[r2SCAN meta-GGA] SrLaAlGeO6 [F-43m], (110) surface: E_surf = 1.58 J/m^2
[r2SCAN meta-GGA] orthorhombic intermetallic CaAg2Bi2(010) surface [Cmcm]: E_surf = 0.44 J/m^2
[r2SCAN meta-GGA] tetragonal intermetallic Sc2ZrWOs4(113) surface [P4/mmm]: E_surf = 2.86 J/m^2
[r2SCAN meta-GGA] MoAl5 [P6322], (11-20) surface, ending in 3 Al over Mo2Al4: E_surf = 1.54 J/m^2
[r2SCAN meta-GGA] Fe4CoB3 [Cmcm], (131) surface: E_surf = 2.31 J/m^2
[r2SCAN+rVV10] orthorhombic Cu2GeTe3(100) surface [Imm2]: E_surf = 0.50 J/m^2
[r2SCAN+rVV10] orthorhombic silver cadmium titanium sulfide Ag2CdTiS4(010) surface [Pmn21]: E_surf = 0.32 J/m^2
[r2SCAN+rVV10] orthorhombic erbium rhodium silicide Er2RhSi3(100) surface [Fmmm]: E_surf = 1.96 J/m^2
[r2SCAN meta-GGA] orthorhombic hafnium gallium carbide Hf4GaC2(011) surface [Cmcm]: E_surf = 2.32 J/m^2
[r2SCAN+U] cubic magnesium nickel oxide Mg6NiO8(100) surface [Fm-3m], spin polarization neglected: E_surf = 1.18 J/m^2
[r2SCAN+rVV10] monoclinic Cs(NH3)OH(001) surface [P21/c], outermost layer H (out of CsH2), subsurface O, O, H, CsH (out of CsH2), H, N, H, 2 H, Cs, H, N, N, H, Cs, 2 H, H, N, H and CsH2: E_surf = 0.37 J/m^2
[r2SCAN meta-GGA] trigonal ZnAlSbTe(11-22) surface [P3m1]: E_surf = 0.57 J/m^2